First-principles data

Within PET-MAD-S 1.6 (machine-learned potential), PtPdTe2Se2 [P21/c] is found to have a unit cell volume of 268.0 Å³ and a number of formula units Z of 2.

ordered Sc0.25In0.5Al0.25N [P4mm] was studied in PET-OMAD-S (machine-learned potential), where its unit cell volume equals 90.71 Å³ and its number of atoms in the cell equals 8.